r²SCAN+U run on ScNiNa₂O₄ in P1̄, #2 finished: magnetic moment per atom = 0.00 μB per atom
DFT (r2SCAN) run on Bi₂BaO₄ in C2/m, #12 finished: magnetic moment per atom = 0.00 μB per atom
DFT (r2SCAN) run on Co₃Mn₅Sb₄ in R3m, #160 finished: magnetic moment per atom = 1.21 μB per atom
DFT (r2SCAN) run on TlNa in P6₃/mmc, #194 finished: magnetic moment per atom = 0.00 μB per atom
LAK run on Cr₃MoO₈ in P2/m, #10 finished: magnetic moment per atom = 0.62 μB per atom
r²SCAN+rVV10 run on In₃CuI₄ in I4̄3m, #217 finished: magnetic moment per atom = 0.00 μB per atom
DFT (r2SCAN) run on SrBr₂ in I4₁/amd, #141 finished: magnetic moment per atom = 0.00 μB per atom
hybrid DFT (HSE06) run on beta-Al2TiO5 in Cmcm finished: magnetic moment per atom = 0.00 μB per atom
DFT (r2SCAN) run on Tl₂Rb₂I₅Br₃ in P4mm, #99 finished: magnetic moment per atom = 0.00 μB per atom
DFT (r2SCAN) run on Ti₂ScCsO₆ in Imm2, #44 finished: magnetic moment per atom = 0.00 μB per atom
DFT (r2SCAN) run on CuGaAl in P4/nmm finished: magnetic moment per atom = 0.00 μB per atom
r²SCAN+rVV10 run on Cs2KAuO in Cmcm finished: magnetic moment per atom = 0.00 μB per atom